Crystal	Symmetry	Functional	Remark	Result
Cs2NaScH6	Fm-3m	r2SCAN+rVV10	-	net moment 0.00 μB/formula unit
LaGaAl	P-6m2	DFT-LDA	-	total spin moment 0.00 μB per formula unit
Sn3O4	P42/mbc	r2SCAN+rVV10	-	magnetic moment 0.00 μB/formula unit
Am1 O6 Sb1 Yb2	P2_1/c, No. 14	r2SCAN meta-GGA	-	net moment per formula unit 6.0 μB
Br4 Cr1 Cu1	P2/m, No. 10	HSE06 hybrid DFT	another spin order may be lower	net moment 3.0 μB/formula unit
Fe3 O6 V1	P-1, No. 2	r2SCAN+U	-	total magnetic moment per formula unit 0.00 μB
F6 K1 Li1 V1	P312, No. 149	DFT (PBEsol)	another spin order may be lower	total magnetic moment 1.00 μB per formula unit
Cs2 K2 O4 Os1	C2/m, No. 12	r2SCAN+D3(BJ)	other calculations of this phase find no net moment	total spin moment 2.00 μB/formula unit
As1 Br1 Mn2	P-3m1, No. 164	r2SCAN+U+rVV10	-	net magnetic moment 0.00 μB/formula unit
Cs1 F7 K1 V1	Pmmn, No. 59	r2SCAN+U	-	total magnetic moment 0.00 μB per formula unit
Mn2CrGe	F-43m	r2SCAN meta-GGA	-	total magnetic moment 3.73 μB/formula unit
Cr2 Mn1 Te6 V1	R-3, No. 148	r2SCAN meta-GGA	-	magnetic moment 12.12 μB per formula unit
Li3 O8 Ru4	R3m, No. 160	r2SCAN meta-GGA	-	magnetic moment 5.00 μB/formula unit
As2 In1 Ni7	I4/mmm, No. 139	r2SCAN+rVV10	-	total magnetic moment 0.00 μB per formula unit
Cu1 Mn1 Pt3	Cmcm, No. 63	HSE12s	not the ground state	total spin moment 4.88 μB/formula unit
Ag16Zn8WSi7O32	P1	r2SCANh	-	total spin moment 0.00 μB per formula unit
Ag1 Co1 Er1	Imma, No. 74	DFT (PBEsol)	another spin order may be lower	magnetic moment per formula unit 3.32 μB
Bi1 N1 Pr2	P4/nmm, No. 129	DFT (PBEsol)	other calculations of this phase find no net moment	magnetic moment 3.97 μB/formula unit
vesignieite BaCu3V2O8(OH)2	C2/m, No. 12	r2SCAN meta-GGA	-	total spin moment per formula unit 0.00 μB
Co2 Fe3 Pd2	I4mm, No. 107	r2SCAN meta-GGA	another spin order may be lower	total spin moment 13.10 μB per formula unit
BeZnP2	Cmcm	r2SCAN meta-GGA	-	magnetic moment 0.00 μB/formula unit
Au2 Co1 Cu1 In2	P3m1, No. 156	DFT-LDA	-	magnetic moment 0.00 μB per formula unit
CoPt3Cu2	Pmm2	r2SCAN meta-GGA	another spin order may be lower	net magnetic moment 2.78 μB/formula unit
Ba4 Pd3 Si5	R3, No. 146	r2SCAN meta-GGA	-	magnetic moment 0.00 μB/formula unit